{"compound": "VCrAsO6", "space_group": "P42nm", "method": "r2SCAN+U", "m_e* (∥ ab) [m0]": 2.6}
{"compound": "TiAu2Cs2Te4", "space_group": "C222", "method": "r2SCAN+rVV10", "conduction-band effective mass along a [m0]": 0.54, "electron m* (∥ c) [m0]": 0.82, "m_e* along b [m0]": 1.1}
{"compound": "In3SeCl7", "space_group": "P3m1", "method": "r2SCAN+rVV10", "m_e* (∥ ab) [m0]": 0.38, "electron m* (∥ c) [m0]": 0.57}
{"compound": "UTlCl6", "space_group": "C2/m", "method": "r2SCAN+U", "electron effective mass in a direction tilted 14 degrees from the perpendicular to the ab plane [m0]": 6.0, "m_e* along b [m0]": 13}
{"compound": "IrNbSe4", "space_group": "Cm", "method": "r2SCAN+rVV10", "m_e* along b [m0]": 0.32, "effective electron mass at 23° to the [10−1] direction [m0]": 1.0, "effective electron mass at 20° to the [101] direction [m0]": 5.1}
{"compound": "germanium diselenide", "space_group": "Fdd2", "method": "r2SCAN+rVV10", "conduction-band effective mass along a [m0]": 1.2, "m_e* along b [m0]": 1.7, "electron m* (∥ c) [m0]": 2.4}
{"compound": "Tl2PdI4", "space_group": "P4/mmm", "method": "r2SCAN+rVV10", "m_e* (∥ ab) [m0]": 0.38, "electron m* (∥ c) [m0]": 2.9}
{"compound": "molybdenum(VI) oxide", "space_group": "Pna21", "method": "r²SCAN", "electron m* (∥ c) [m0]": 0.39, "conduction-band effective mass along a [m0]": 1.2, "m_e* along b [m0]": 1.3}
{"compound": "C18H20N4O4", "space_group": "P1", "method": "r2SCAN+rVV10", "electron effective mass m_e* at 2° from a [m0]": 3.5, "electron effective mass in a direction tilted 9 degrees from the perpendicular to the ab plane [m0]": 30}
{"compound": "RbP2IO8", "space_group": "C2/m", "method": "r²SCAN", "m_e* along b [m0]": 0.39, "electron effective mass m_e* at 9° from a [m0]": 20}
{"compound": "VRuBaO6", "space_group": "P312", "method": "r²SCAN", "m_e* (∥ ab) [m0]": 1.9, "electron m* (∥ c) [m0]": 35}
{"compound": "InAuS2", "space_group": "P21", "method": "r2SCAN+rVV10", "electron effective mass m_e* at 2° from a [m0]": 0.28, "m_e* along b [m0]": 0.47, "electron effective mass in a direction tilted 2 degrees from the perpendicular to the ab plane [m0]": 10}
{"compound": "Re2Tl3OCl10", "space_group": "I4/mmm", "method": "r2SCAN+rVV10", "m_e* (∥ ab) [m0]": 8.4, "electron m* (∥ c) [m0]": 3.7}
{"compound": "CaSrS6", "space_group": "C2", "method": "r²SCAN", "m_e* along b [m0]": 0.66, "electron effective mass m_e* at 11° from a [m0]": 1.0, "electron effective mass in a direction tilted 11 degrees from the perpendicular to the ab plane [m0]": 2.1}
{"compound": "Ni5V2O12H4", "space_group": "C2/m", "method": "r2SCAN+U", "effective electron mass at 22° to the [10−1] direction [m0]": 7.9, "effective electron mass at 11° to the [101] direction [m0]": 9.9, "m_e* along b [m0]": 11}
{"compound": "SrCoWO6", "space_group": "C2", "method": "r2SCAN+U", "effective mass of conduction electrons along a direction inclined 2° to the reciprocal lattice vector a* [m0]": 9.7, "m_e* along b [m0]": 14}
{"compound": "Np3Tl3GeS8", "space_group": "R-3m", "method": "r2SCAN+rVV10", "m_e* (∥ ab) [m0]": 2.9, "electron m* (∥ c) [m0]": 27}
{"compound": "Ce2NiF10·8H2O", "space_group": "P21/c", "method": "r2SCAN+U+rVV10", "m_e* along b [m0]": 37}
{"compound": "C15H11FO", "space_group": "P-1", "method": "r2SCAN+rVV10", "effective mass of electrons (5° from the normal to the a–c plane) [m0]": 3.1, "electron effective mass m_e* at 3° from a [m0]": 29}
{"compound": "SbPCl4F6", "space_group": "P4/n", "method": "r2SCAN+rVV10", "m_e* (∥ ab) [m0]": 2.0, "electron m* (∥ c) [m0]": 11}
{"compound": "NbTl2OCl5", "space_group": "I4mm", "method": "r2SCAN+rVV10", "m_e* (∥ ab) [m0]": 1.1, "electron m* (∥ c) [m0]": 7.4}
{"compound": "Ba2AuN", "space_group": "R-3m", "method": "r2SCAN+rVV10", "m_e* (∥ ab) [m0]": 0.24, "electron m* (∥ c) [m0]": 0.33}
{"compound": "Na2PbO2", "space_group": "Pbcn", "method": "r²SCAN", "electron m* (∥ c) [m0]": 0.99, "conduction-band effective mass along a [m0]": 1.2, "m_e* along b [m0]": 1.5}
{"compound": "Y4N2S3", "space_group": "Pnnm", "method": "r²SCAN", "conduction-band effective mass along a [m0]": 0.65, "m_e* along b [m0]": 1.4, "electron m* (∥ c) [m0]": 1.5}
{"compound": "LiYCl4", "space_group": "I41/a", "method": "r²SCAN", "m_e* (∥ ab) [m0]": 11, "electron m* (∥ c) [m0]": 2.5}
{"compound": "Au4CdK2S4", "space_group": "Ibam", "method": "r²SCAN", "conduction-band effective mass along a [m0]": 0.32, "electron m* (∥ c) [m0]": 0.37, "m_e* along b [m0]": 1.6}
{"compound": "Ba8P5At", "space_group": "I-4", "method": "r2SCAN+rVV10", "m_e* (∥ ab) [m0]": 1.1, "electron m* (∥ c) [m0]": 0.30}
{"compound": "Sr10N5BrCl4", "space_group": "R-3m", "method": "r²SCAN", "m_e* (∥ ab) [m0]": 0.57, "electron m* (∥ c) [m0]": 0.81}
{"compound": "Ag2NiGaF7", "space_group": "Imma", "method": "r2SCAN+U", "conduction-band effective mass along a [m0]": 0.50, "m_e* along b [m0]": 0.52, "electron m* (∥ c) [m0]": 0.54}
{"compound": "Cu3NiO6H6Br2", "space_group": "R-3m", "method": "r2SCAN+U", "m_e* (∥ ab) [m0]": 15, "electron m* (∥ c) [m0]": 14}
{"compound": "In3NaK2Cl6", "space_group": "C2/m", "method": "r2SCAN+rVV10", "m_e* along b [m0]": 0.76, "conduction-band effective mass normal to the (001) plane [m0]": 0.80, "conduction-band effective mass along a [m0]": 1.6}
{"compound": "EuCaH2Br2", "space_group": "P4mm", "method": "r²SCAN", "m_e* (∥ ab) [m0]": 0.55, "electron m* (∥ c) [m0]": 2.3}